DFT results

Within r2SCAN, tetragonal BaAu<sub>3</sub>Sn [I4mm] is found to have a reflectance (450 nm) of 53 %, a reflectance (550 nm) of 63 %, a reflectance (633 nm) of 63 % and a reflectance (650 nm) of 65 %.